{"compound": "Si5Ge6C", "space_group": "Pm, No. 6", "system": "1.5 GPa", "method": "PBEsol", "volume [Å³/atom]": 19.2}
{"compound": "MgTi2NiPt2Zn2", "space_group": "P-4m2", "method": "r²SCAN", "bulk modulus [GPa]": 157}
{"compound": "AgVP2Se6", "space_group": "P1, No. 1", "method": "r2SCAN+rVV10", "Curie temperature [K]": 35, "mean field temperature [K]": 53, "Curie Weiss temperature [K]": 53, "magnon bandwidth [meV]": 27, "spin wave stiffness [meV Å²]": 73, "exchange stiffness [pJ/m]": 0.25, "measured": "AgVP2Se6 (C2): Curie temperature 29 K (powder)"}
{"compound": "YNb(PO4)2(SO4)", "space_group": "Cc, No. 9", "method": "r²SCAN", "electrons per atom (filled shells, S 3p)": 1.2, "band centre from the valence band top (filled shells, S 3p) [eV]": -6.82, "electrons per atom (filled shells, O 2p)": 4.9, "band centre from the valence band top (filled shells, O 2p) [eV]": -3.08}
{"compound": "SrYS2", "space_group": "R-3m, No. 166", "method": "r²SCAN", "shear modulus [GPa]": 48.1, "Young's modulus [GPa]": 119, "Poisson ratio": 0.23, "density [g/cm³]": 4.20, "hydrostatic bulk modulus [GPa]": 73.9, "universal anisotropy index": 0.95}
{"compound": "Hf6FeP2", "space_group": "P-62m, No. 189", "method": "r²SCAN", "states at Fermi level with spin-orbit coupling [per eV per atom]": 0.65, "cohesive energy with spin-orbit coupling [eV/atom]": 6.00}
{"compound": "ZrMoSi2C4", "space_group": "P3m1, No. 156", "system": "P3m1 chemical order, 10% hetero-pairs", "method": "PBEsol", "formation energy [eV/atom]": 0.10}
{"compound": "BiMnGeO5", "space_group": "C2/c, No. 15", "method": "r2SCAN+U", "electron mass (at 14° from [101]) [m_e]": 1.4, "electron mass (at 11° from [10−1]) [m_e]": 1.9}
{"compound": "AgZn2InTe4", "space_group": "I-42m", "method": "HSE06", "lattice thermal conductivity along a at 300 K by the Boltzmann equation in HSE06 [W/(m K)]": 4.30, "lattice thermal conductivity along b at 300 K by the Boltzmann equation in HSE06 [W/(m K)]": 4.30, "lattice thermal conductivity along c at 300 K by the Boltzmann equation in HSE06 [W/(m K)]": 4.23, "free path beyond which half of the heat is carried at 300 K by the Boltzmann equation in HSE06 [nm]": 128.0, "mean lattice thermal conductivity with one isotope of each element at 300 K by the Boltzmann equation in HSE06 [W/(m K)]": 4.32, "share of the heat-carrying phonons' scattering that is by four-phonon collisions in HSE06 at 300 K [%]": 19.5}
{"compound": "Ag2FeGeSe4", "space_group": "Pmn21", "method": "r²SCAN", "net magnetic moment [μB/atom]": 0.00}
{"compound": "copper manganese arsenide (MnCuAs)", "space_group": "Pnma, No. 62", "method": "r²SCAN", "electrons per atom (filled shells, Mn 3d)": 5.5, "band centre from the valence band top (filled shells, Mn 3d) [eV]": -3.74, "electrons per atom (filled shells, Cu 3d)": 9.7, "band centre from the valence band top (filled shells, Cu 3d) [eV]": -3.78, "electrons per atom (filled shells, As 4s)": 1.7, "band centre from the valence band top (filled shells, As 4s) [eV]": -12.30}
{"compound": "olivine-type Mg2GeSe4", "system": "calculated at 300 K", "method": "r²SCAN", "frequency below which heat is carried in 100 nm grains (50%) [cm-1]": 48, "frequency below which heat is carried in 100 nm grains (90%) [cm-1]": 106}
{"compound": "Ca5Ta4O15", "space_group": "P-3m1, No. 164", "method": "r²SCAN", "theoretical band gap [eV]": 3.60}
{"compound": "LuNpO3", "space_group": "Pnma, No. 62", "method": "r2SCAN+U", "electrons per atom (filled shells, Np 5f)": 4.2, "band centre from the valence band top (filled shells, Np 5f) [eV]": -0.27, "electrons per atom (filled shells, O 2p)": 4.9, "band centre from the valence band top (filled shells, O 2p) [eV]": -4.13}
{"compound": "Mg7SiN6", "space_group": "Ibam, No. 72", "method": "r²SCAN", "bulk modulus [GPa]": 130}
{"compound": "RbBaCoH6", "space_group": "F-43m, No. 216", "method": "r²SCAN", "nearest neighbours (Co–H) [Å]": 1.55, "nearest neighbours (Ba–H) [Å]": 2.85, "nearest neighbours (Rb–H) [Å]": 2.85}
{"compound": "CdxZn1−xGeP2 (x = 0.875)", "space_group": "I-42d, No. 122", "system": "disordered solid solution", "method": "r²SCAN", "volume [Å³/atom]": 22.1}
{"compound": "HfAuZn", "space_group": "P-6m2, No. 187", "method": "PBEsol", "phonon-limited resistivity at 300 K [μΩ cm]": 24.8}
{"compound": "Cs2NaFeH6", "space_group": "P-3m1", "method": "HSEsol", "remark": "doubtful: the run may have ended in a false, metastable or unconverged electronic or spin state", "theoretical band gap [eV]": 0.00}
{"compound": "In2Al2PSb3", "space_group": "P-4m2", "method": "PBEsol+D3(BJ)", "remark": "doubtful: it includes the strain energy of another functional's geometry", "formation energy [eV/atom]": -0.03}
{"compound": "ordered TiSi0.5Ge0.5O4", "space_group": "I-4m2, No. 119", "method": "r²SCAN", "theoretical smallest direct gap [eV]": 3.119}
{"compound": "C10H20CuN2O4", "space_group": "P1, No. 1", "method": "r2SCAN+rVV10", "net magnetic moment [μB/atom]": 0.03}
{"compound": "Fm-3m MgO(100) on Fd-3m ZnGa2O4(100)", "method": "r2SCAN+rVV10", "shortest distance across [Å]": 1.92}
{"compound": "RbBS3", "space_group": "P21/c", "system": "B vacancy", "method": "r2SCAN with HSE06 band edges", "remark": "further charges may be stable", "zero phonon line (electron capture at charge 0) [eV]": 2.44, "relaxation energy (electron capture at charge 0) [eV]": 0.71, "mean phonon energy (electron capture at charge 0) [meV]": 40, "lower bound on the Huang Rhys factor (electron capture at charge 0)": 17.5, "classical barrier to nonradiative capture (electron capture at charge 0) [eV]": 1.06, "emission peak if radiative (electron capture at charge 0) [eV]": 1.73}
{"compound": "C9H8INO2S", "space_group": "P-1", "method": "vdW-DF-cx", "theoretical smallest direct gap [eV]": 2.886}
{"compound": "ScMnGe(001) slab", "space_group": "P4/nmm, No. 129", "system": "13.4 Å thick", "method": "PBEsol", "surface energy [J/m2]": 1.03}
{"compound": "ZnHfO3", "space_group": "R-3, No. 148", "system": "with the lattice vectors of ZnTiO3", "method": "PET-OMat-S (machine-learned potential)", "bulk modulus [GPa]": 242}
{"compound": "RbLaSSe", "space_group": "R3m, No. 160", "method": "r²SCAN", "volume [Å³/atom]": 32.6}
{"compound": "Rb3ThF7", "space_group": "Cm", "method": "G0W0 from r2SCAN, before the exciton", "theoretical band gap by G0W0, before the exciton [eV]": 10.20}
{"compound": "BaBe2Si2O7", "space_group": "Pmn21, No. 31", "system": "Al dopant on a Si site (AlSi)", "method": "r2SCAN with HSE06 band edges", "zero phonon line (electron capture at charge 0) [eV]": 6.08, "mean phonon energy (electron capture at charge 0) [meV]": 75, "emission peak if radiative (electron capture at charge 0) [eV]": 4.78}
{"compound": "Ba2ReO5", "space_group": "Pnma", "method": "HSE06", "sizes of the largest moments within atomic spheres (Re) [μB]": 0.37}
{"compound": "CuZn4(TeO3)4Cl2", "space_group": "P-1, No. 2", "method": "r2SCAN+U", "mean spins with what they induce (Cu) [μB]": 1}